First-principles data

Calculations on the 119Sn Mössbauer spectrum of La4Au3Sn (Pmm2) with DFT-r2SCAN yield a Sn isomer shift relative to CaSnO3 or SnO2 of 1.95 mm/s, a quadrupole splitting ΔE_Q of Sn of 0.62 mm/s, a Sn-site V_zz of -7.24 ×10²¹ V/m² and a quadrupole asymmetry parameter for tin of 0.50.
Calculations on tetragonal iron rhodium niobium oxide (FeRhNbO6) (P4_2nm) with r²SCAN+U yield an antiferromagnetic ordering temperature of 138 K, a mean-field critical temperature of 179 K, a Curie-Weiss temperature θ_CW of 101 K, a width of the magnon spectrum of 36 meV, a maximum magnon velocity of 6.2 km s⁻¹ and a magnon velocity (minimum) of 4.7 km s⁻¹.
With r²SCAN + SOC, we obtain for electrons in LaAu3Sc4O12 (Im-3) a peak thermoelectric power factor per relaxation time at 300 K of 15 ×10¹⁰ W/(m K² s), a peak thermoelectric power factor per relaxation time at 600 K of 36 ×10¹⁰ W/(m K² s) and a peak thermoelectric power factor per relaxation time at 900 K of 45 ×10¹⁰ W/(m K² s).
With r²SCAN+rVV10, we obtain for hexagonal bismuth(III) phosphate (P3_121) a theoretical electronic band gap of 4.92 eV. Experiment gives BiPO4 (phase not stated) an optical gap of 4.2 eV (Tauc-type extrapolation, hydrothermal powder, UV-Vis diffuse reflectance).
With r²SCAN+U, we obtain for triclinic CuMn2Ti3(PO4)6 (P1) a Cu-site V_zz of 27.8 ×10²¹ V/m², a quadrupole asymmetry parameter for copper of 0.14, a Cu quadrupolar coupling magnitude of 148 MHz and a highest ν_NQR(Cu) of 74.1 MHz.
With r²SCAN+rVV10, we obtain for monoclinic thallium silver hafnium selenide (Tl2Ag2HfSe4) (C2/m) an energy above the convex hull of 22 meV/atom, an atomization energy per atom of 3.88 eV per atom, a crystal density of 8.35 g/cm3 and a SOC-corrected formation energy of -0.672 eV per atom.
With DFT-r2SCAN, we obtain for monoclinic Na2ZnB6O11 (C2/c) a Fröhlich polaron constant α of conduction electrons of 3.78, an E_b (electron polaron) of 200 meV, a conduction-band polaron mass of 1.5 m_0, a Frohlich coupling strength for holes of 18.0 and an average LO phonon energy of 50 meV.
With DFT-HSE06, we obtain for hafnium-site tantalum in polar orthorhombic hafnium dioxide (Pca2_1) (remark: some electrons of Ta_Hf(-5) may be the host's own; Ta_Hf(-5) may not be converged) a total magnetization for charge state q = -5 of 0 μ_B.
With DFT-r2SCAN, we obtain for Pd6Pt5Sn (Cmmm) an absorptive part of the interband relative permittivity at 0.5 eV of 131, an absorptive part of the interband relative permittivity at 0.75 eV of 71, an absorptive part of the interband relative permittivity at 1 eV of 54, an absorptive part of the interband relative permittivity at 1.25 eV of 39, an absorptive part of the interband relative permittivity at 1.5 eV of 30 and an absorptive part of the interband relative permittivity at 2 eV of 20.
With r²SCAN+rVV10 with HSE06 band edges, we obtain for selenium-site nitrogen in tetragonal Ga2TeSe2 (I4_1md) (at the chemical potential limit most favorable to the defect) (remark: further charges may be stable) a formation energy in the 0 charge state with the Fermi level at the valence band maximum of 2.18 eV and a formation energy in the -1 charge state with the Fermi level at the valence band maximum of 2.87 eV.
Calculations on triclinic indium bismuth telluride (InBi2Te) (P-1) with BLYP (remark: doubtful: it includes the strain energy of another functional's geometry) yield a formation enthalpy of -0.01 eV per atom.
With PET-MAD-S 1.6 (machine-learned potential), we obtain for tetragonal intermetallic TiW2Al5 (P4/mmm) a volume per atom of 15.2 Å^3/atom.
With DFT-HSE06, we obtain for monoclinic radium scandium oxide (RaSc2O4) (P2_1) a theoretical electronic band gap of 5.11 eV.
Calculations on the (100) face of tetragonal hafnium silicide (Hf8Si) (I4/mmm) (13.9 Å thick) with DFT-PBEsol yield a WF of 3.65 eV.
Calculations on cubic Ba2SrSeO6 (Fm-3m) with r²SCAN+D3(BJ)-ATM yield a lowest zone-centre optic mode frequency (negative when imaginary) of 67.67 cm-1, a ⟨ε_∞⟩ of 3.822, a mean long-wavelength refractive index of 1.955 and a birefringence Δn (n_e − n_o) of 0.000.
With DFT-r2SCAN, we obtain for monoclinic intermetallic Mg17CuZn11 (Cm) a ⟨V_Bader⟩(Mg) of 7.7 Å3, a ⟨V_Bader⟩(Cu) of 35.0 Å3 and a ⟨V_Bader⟩(Zn) of 32.3 Å3.
Calculations on Sc6AsS3 (P21/m) with DFT-r2SCAN yield a B_0 of 88 GPa.
Calculations on monoclinic francium technetium oxide (Fr3TcO3) (P2_1/m) with DFT-HSE06 yield a theoretical smallest valence-to-conduction band separation at the same k-point of 2.32 eV.
Calculations on trigonal lanthanum hafnium nitride (LaHf2N3) (P-3m1) with DFT-PBEsol yield a modulus of rigidity (G) of 151 GPa and a modulus of elasticity of 366 GPa.
Calculations on orthorhombic tantalum niobium manganese boride (TaNbMnB4) (Imm2) with DFT-r2SCAN yield a Ta-site V_zz of 7.39 ×10²¹ V/m², a quadrupole asymmetry parameter for tantalum of 0.54, a Ta quadrupolar coupling magnitude of 566 MHz, a highest ν_NQR(Ta) of 118 MHz, a Nb-site V_zz of 3.85 ×10²¹ V/m² and a quadrupole asymmetry parameter for niobium of 0.39.
With r²SCAN with HSE06 band edges, we obtain for Cr on GaAs(110) (remark: this method failed a lab check: a barrier's change between two contacts on one III–V crystal; this method failed a lab check: a barrier's change between two nitrides or other such compounds on Si or Ge) an n-type Schottky barrier of 0.223 eV and a p-type Schottky barrier of 1.00 eV. When Cr on GaAs is measured, the Schottky barrier for electrons is 0.82 eV (300 K, n-type; average where reported values spread) and the Schottky barrier for holes is 0.56 eV (thick diode, I-V).
Calculations on orthorhombic intermetallic Rh4Pb5 (Fmmm) with DFT-r2SCAN yield a Rh 4d PDOS at E_F (states/eV/Rh atom) of 0.42, a Pb 6s PDOS at E_F (states/eV/Pb atom) of 0.043 and a Pb 6p PDOS at E_F (states/eV/Pb atom) of 0.27.
With DFT-r2SCAN, we obtain for stannite-type Cu2FeGeSe4 (for T = 300 K) a lattice thermal conductivity (k_L) of 6.8 W/(m K), an isotopically pure lattice thermal conductivity of 6.9 W/(m K), a phonon thermal conductivity for a grain size of 100 nm of 3.0 W/(m K), a phononic thermal diffusivity of 3.8 mm²/s, a constant-volume volumetric heat capacity ρc_v of 1.81 MJ/(m³ K) and a heat-capacity-weighted relative anharmonic linewidth (% of phonon frequency) of 1.9.
With r²SCAN+rVV10, we obtain for rhombohedral rubidium protactinium plutonium selenide (Rb3PaPu3Se8) (R-3m) an electron effective mass of 44.00 m_0.